Within HSE06 + spin-orbit coupling, free holes in tetragonal Cu2BeSiTe4 (I-42m) is found to have a peak thermoelectric power factor per relaxation time at 300 K for a thermopower magnitude of 100 μV/K or more of 4.1 ×10¹⁰ W/(m K² s), a peak thermoelectric power factor per relaxation time at 600 K for a thermopower magnitude of 100 μV/K or more of 17 ×10¹⁰ W/(m K² s) and a peak thermoelectric power factor per relaxation time at 900 K for a thermopower magnitude of 100 μV/K or more of 39 ×10¹⁰ W/(m K² s).

Free holes in triclinic Be2(BO3)(OH)·H2O (P1) was studied in HSE06 + spin-orbit coupling, where its maximum S²σ/τ at 300 K equals 17 ×10¹⁰ W/(m K² s), its maximum S²σ/τ at 600 K equals 19 ×10¹⁰ W/(m K² s) and its maximum S²σ/τ at 900 K equals 17 ×10¹⁰ W/(m K² s).

Within HSE06 + spin-orbit coupling, n-type conduction in monoclinic SrGa2O4 (P2_1/c) is found to have a maximum S²σ/τ at 300 K of 2.5 ×10¹⁰ W/(m K² s), a maximum S²σ/τ at 600 K of 7.0 ×10¹⁰ W/(m K² s) and a maximum S²σ/τ at 900 K of 13 ×10¹⁰ W/(m K² s).

Within HSE06 + spin-orbit coupling, free holes in monoclinic LiP (P2_1/c) is found to have a maximum S²σ/τ at 300 K of 12 ×10¹⁰ W/(m K² s), a maximum S²σ/τ at 600 K of 36 ×10¹⁰ W/(m K² s) and a maximum S²σ/τ at 900 K of 56 ×10¹⁰ W/(m K² s).

Within HSE06 + spin-orbit coupling, n-type conduction in norsethite BaMg(CO3)2 (R-3m) is found to have a peak thermoelectric power factor per relaxation time at 300 K for a thermopower magnitude of 100 μV/K or more of 6.6 ×10¹⁰ W/(m K² s).

Within r²SCAN + spin-orbit coupling, holes in Y2MgPtO6 (P21/c) is found to have a maximum S²σ/τ at 300 K of 5.7 ×10¹⁰ W/(m K² s), a maximum S²σ/τ at 600 K of 10 ×10¹⁰ W/(m K² s) and a maximum S²σ/τ at 900 K of 11 ×10¹⁰ W/(m K² s).

Free holes in hexagonal LiN3·H2O (P6_3/mcm) was studied in r²SCAN + spin-orbit coupling, where its maximum S²σ/τ at 300 K equals 5.8 ×10¹⁰ W/(m K² s), its maximum S²σ/τ at 600 K equals 10 ×10¹⁰ W/(m K² s) and its maximum S²σ/τ at 900 K equals 14 ×10¹⁰ W/(m K² s).

Within HSE06 + spin-orbit coupling, n-type conduction in triclinic Na5H7Se4O18 (P-1) is found to have a maximum S²σ/τ at 300 K of 3.1 ×10¹⁰ W/(m K² s), a maximum S²σ/τ at 600 K of 8.4 ×10¹⁰ W/(m K² s) and a maximum S²σ/τ at 900 K of 14 ×10¹⁰ W/(m K² s).

Within HSE06 + spin-orbit coupling, n-type conduction in tetragonal Sr2Cu2ZnO2S2 (I4/mmm) is found to have a maximum S²σ/τ at 300 K of 2.0 ×10¹⁰ W/(m K² s), a maximum S²σ/τ at 600 K of 5.5 ×10¹⁰ W/(m K² s) and a maximum S²σ/τ at 900 K of 9.7 ×10¹⁰ W/(m K² s).

Within r²SCAN + spin-orbit coupling, free holes in tetragonal Ba4Hf3S10 (I4/mmm) (remark: The undoped crystal's own electrons and holes change the coefficient by 10 μV/K or more up to 10¹⁹ per cm³ at 900 K, and the second set's often at heavier doping and lower temperature too. Those values hang on the gap, and on giving electrons and holes the same relaxation time. r2SCAN usually makes a gap too narrow. HSE06 gives these bands a gap of 1.43 eV) is found to have a maximum S²σ/τ at 300 K of 16 ×10¹⁰ W/(m K² s), a maximum S²σ/τ at 600 K of 29 ×10¹⁰ W/(m K² s) and a maximum S²σ/τ at 900 K of 42 ×10¹⁰ W/(m K² s).

Within r²SCAN + spin-orbit coupling, n-type conduction in tetragonal RbNaS (P4/nmm) is found to have a maximum S²σ/τ at 300 K of 2.3 ×10¹⁰ W/(m K² s), a maximum S²σ/τ at 600 K of 6.3 ×10¹⁰ W/(m K² s) and a maximum S²σ/τ at 900 K of 11 ×10¹⁰ W/(m K² s).

Within HSE06 + spin-orbit coupling, n-type conduction in tetragonal Hf2TiNi4Sb4 (I-42m) is found to have a maximum S²σ/τ at 300 K of 12 ×10¹⁰ W/(m K² s), a maximum S²σ/τ at 600 K of 37 ×10¹⁰ W/(m K² s) and a maximum S²σ/τ at 900 K of 68 ×10¹⁰ W/(m K² s).